Calculated properties

crystal  space group  system  method  remark  result
LiH2PO2  C2/m  p-type transport  HSE06 + spin-orbit coupling  -  highest power factor over relaxation time (300 K) 11 ×10¹⁰ W/(m K² s); highest power factor over relaxation time (600 K) 15 ×10¹⁰ W/(m K² s); highest power factor over relaxation time (900 K) 16 ×10¹⁰ W/(m K² s)
Ba4InNbO8  Cmmm  n-type carriers  HSE06 + spin-orbit coupling  -  highest power factor over relaxation time (with a coefficient of at least 100 microvolt per K, 300 K) 5.2 ×10¹⁰ W/(m K² s)
wurtzite CuH  -  p-type transport  r2SCAN + spin-orbit coupling  The undoped crystal's own electrons and holes change the coefficient by 10 μV/K or more up to 10¹⁸ per cm³ at 600 K and up to 10¹⁹ at 900 K, and the second set's often at heavier doping and lower temperature too. Those values hang on the gap, and on giving electrons and holes the same relaxation time. r2SCAN usually makes a gap too narrow. HSE06 gives these bands a gap of 1.46 eV  highest power factor over relaxation time (with a coefficient of at least 100 microvolt per K, 300 K) 20 ×10¹⁰ W/(m K² s)
AgZnAlF6  P-31c  n-type carriers  HSE06 + spin-orbit coupling  -  highest power factor over relaxation time (300 K) 3.0 ×10¹⁰ W/(m K² s); highest power factor over relaxation time (900 K) 17 ×10¹⁰ W/(m K² s)
Ba3Si6O9N4  P3  electrons  HSE06 + spin-orbit coupling  -  highest power factor over relaxation time (300 K) 2.7 ×10¹⁰ W/(m K² s); highest power factor over relaxation time (600 K) 7.4 ×10¹⁰ W/(m K² s); highest power factor over relaxation time (900 K) 12 ×10¹⁰ W/(m K² s)
antiperovskite Sr3GeO  Pnma  p-type transport  HSE06 + spin-orbit coupling  -  highest power factor over relaxation time (600 K) 18 ×10¹⁰ W/(m K² s)
ordered Mg0.5Zn0.5Te  R3m  n-type carriers  r2SCAN + spin-orbit coupling  -  highest power factor over relaxation time (300 K) 1.6 ×10¹⁰ W/(m K² s); highest power factor over relaxation time (600 K) 5.3 ×10¹⁰ W/(m K² s); highest power factor over relaxation time (900 K) 16 ×10¹⁰ W/(m K² s)
Pb2O(OH)I  C2/m  n-type carriers  HSE06 + spin-orbit coupling  -  highest power factor over relaxation time (with a coefficient of at least 100 microvolt per K, 300 K) 5.1 ×10¹⁰ W/(m K² s)
Pb2SiO4  P-1  n-type carriers  HSE06 + spin-orbit coupling  -  highest power factor over relaxation time (300 K) 15 ×10¹⁰ W/(m K² s); highest power factor over relaxation time (600 K) 29 ×10¹⁰ W/(m K² s); highest power factor over relaxation time (900 K) 38 ×10¹⁰ W/(m K² s)
CaZnOSe  P63mc  holes  r2SCAN + spin-orbit coupling  -  highest power factor over relaxation time (with a coefficient of at least 100 microvolt per K, 300 K) 4.3 ×10¹⁰ W/(m K² s); highest power factor over relaxation time (with a coefficient of at least 100 microvolt per K, 600 K) 19 ×10¹⁰ W/(m K² s)
BaNb2O4  Pbcm  n-type carriers  r2SCAN + spin-orbit coupling  The undoped crystal's own electrons and holes change the coefficient by 10 μV/K or more up to 10¹⁸ per cm³ at 900 K, and the second set's often at heavier doping and lower temperature too. Those values hang on the gap, and on giving electrons and holes the same relaxation time. r2SCAN usually makes a gap too narrow  highest power factor over relaxation time (300 K) 17 ×10¹⁰ W/(m K² s); highest power factor over relaxation time (600 K) 35 ×10¹⁰ W/(m K² s); highest power factor over relaxation time (900 K) 50 ×10¹⁰ W/(m K² s)
CdSnSb2  I-42d  holes  r2SCAN + spin-orbit coupling  The undoped crystal's own electrons and holes change the coefficient by 10 μV/K or more up to 10¹⁹ per cm³ at 300 K, up to 10¹⁹ at 600 K and up to 10²⁰ at 900 K, and the second set's often at heavier doping and lower temperature too. Those values, of which some even have their sign reversed, hang on the gap, and on giving electrons and holes the same relaxation time. r2SCAN usually makes a gap too narrow  highest power factor over relaxation time (with a coefficient of at least 100 microvolt per K, 600 K) 13 ×10¹⁰ W/(m K² s); highest power factor over relaxation time (with a coefficient of at least 100 microvolt per K, 900 K) 28 ×10¹⁰ W/(m K² s)